Calculated properties

Compound & Symmetry & Case & Functional & Result \\
\hline
C12H14ClNO2S & P-1 & - & r2SCAN+rVV10 & theoretical energy gap 3.19 eV \\
cubic ordered AlSb₀.₇₅As₀.₂₅ & P-43m & antisite arsenic on the aluminum sublattice & HSE06 & ZPL energy for electron capture by the +1 charge state 0.75 eV; relaxation energy for electron capture in charge state +1 0.13 eV; average phonon energy ⟨ħω⟩ for electron trapping at a defect of charge +1 26 meV; S (Huang–Rhys, lower bound) for e⁻ capture at q = +1 5.1; classical CC-diagram barrier to nonradiative electron trapping by a defect of charge +1 0.75 eV; emission peak energy for radiative electron capture in charge state +1 0.62 eV \\
tetragonal Sr₂MgCu₄Sn₃ & P-4m2 & - & r2SCAN & plasma frequency 4.52 eV; root-mean-square Fermi velocity 6.32 ×10⁵ m/s; bulk resistivity × electron mean free path 16.7 ×10⁻¹⁶ Ω m²; lowest free-carrier plasma energy 4.20 eV; maximum plasma energy ħω_p 4.67 eV; electrical resistivity times electron mean free path (ρ·λ) for transport along the best axis 15.7 ×10⁻¹⁶ Ω m² \\
In0.375Al0.625P/AlAs on GaAs(001) & - & - & HSE06 + spin-orbit coupling & ΔE_c (AlAs relative to In₀.₃₇₅Al₀.₆₂₅P) 0.087 eV; ΔE_v (In₀.₃₇₅Al₀.₆₂₅P relative to AlAs) -0.256 eV; theoretical E_g(In₀.₃₇₅Al₀.₆₂₅P) 2.141 eV; theoretical E_g(AlAs) 1.971 eV \\